{"formula": "Rh3Zn2Ge2", "sg": "R-3m", "xc": "r²SCAN", "Re(ε) at 633 nm": -2.4, "ε″(633 nm)": 20}
{"formula": "sodium tantalum nitride (NaTaN2)", "sg": "R-3m", "case": "under 10 GPa", "xc": "GGA-PBEsol", "lowest zone-center optical phonon frequency (negative if imaginary) [cm⁻¹]": 121.5, "orientation-averaged phonon thermal conductivity at 300 K [W/m-K]": 9.379, "basal-plane (⊥ c) lattice thermal conductivity at T = 300 K [W/m-K]": 10.86, "κL along the c axis at 300 K [W/m-K]": 6.420, "isotopically pure lattice thermal conductivity κ_pure at 300 K, averaged over x, y and z [W/m-K]": 9.379}
{"formula": "SrLaNiRuO6", "sg": "Pc", "xc": "r²SCAN", "ρ_calc [g cm⁻³]": 6.62, "formation energy with respect to competing phases [meV/atom]": -26, "cohesive energy [eV per atom]": 5.69}
{"formula": "yttrium magnesium telluride (Y2MgTe4)", "sg": "C2/m", "case": "hole transport", "xc": "r2SCAN+SOC", "remark": "The undoped crystal's own electrons and holes change the coefficient by 10 μV/K or more up to 10¹⁸ per cm³ at 900 K, and the second set's often at heavier doping and lower temperature too. Those values hang on the gap, and on giving electrons and holes the same relaxation time. r2SCAN usually makes a gap too narrow. HSE06 gives these bands a gap of 1.25 eV", "Seebeck coefficient at 600 K and a carrier concentration of 1e+18 cm⁻³ [μV K⁻¹]": 555, "Seebeck coefficient at 600 K and a carrier concentration of 1e+19 cm⁻³ [μV K⁻¹]": 360, "Seebeck coefficient at 600 K and a carrier concentration of 1e+20 cm⁻³ [μV K⁻¹]": 188, "Seebeck coefficient at 600 K and a carrier concentration of 1e+21 cm⁻³ [μV K⁻¹]": 61}